Computed values

When the (30-31) OsIr<sub>3</sub> surface in P6<sub>3</sub>/mmc, #194 is calculated with r²SCAN, the surface energy σ is 2.87 J m⁻².
We ran r²SCAN on the (113) Sc<sub>2</sub>CoIn<sub>8</sub> surface in P4/mmm, #123 (non-spin-polarized) and found that its surface energy σ is 0.76 J m⁻².
When the (010) B<sub>3</sub>PAsSb surface in Cm, #8 (film 3.4 angstroms in thickness) is calculated with r²SCAN, the surface energy σ is 1.05 J m⁻².
When the (10-11) Li<sub>4</sub>Sn surface in R-3m, #166 is calculated with r²SCAN, the surface energy σ is 0.48 J m⁻².
When the (101) VW<sub>4</sub>Si<sub>3</sub> surface in I4/mcm, #140 (film 4.3 angstroms in thickness) is calculated with r²SCAN, the surface energy σ is 2.33 J m⁻².
When the (031) Rb<sub>2</sub>O<sub>2</sub> surface in Immm, #71 is calculated with r²SCAN, the surface energy σ is 0.27 J m⁻².
When the (111) cubic Sc<sub>2</sub>O<sub>3</sub> surface is calculated with r²SCAN, the surface energy σ is 1.14 J m⁻².
When the (101) In<sub>2</sub>HfO<sub>5</sub> surface in Pnma, #62 is calculated with r²SCAN, the surface energy σ is 0.99 J m⁻².
When a (112)-oriented SmPt3B surface in P4mm is calculated with r²SCAN, the surface energy σ is 1.53 J m⁻².
When the (10-12) TbZnAl surface in P6<sub>3</sub>/mmc, #194 is calculated with r²SCAN, the surface energy σ is 1.11 J m⁻².
When the (112) Mg<sub>6</sub>In<sub>2</sub>N surface in P4/mmm, #123 is calculated with r²SCAN, the surface energy σ is 0.77 J m⁻².
When the (111) FeAl<sub>6</sub> surface in Cmcm, #63 (non-spin-polarized) is calculated with r²SCAN, the surface energy σ is 1.18 J m⁻².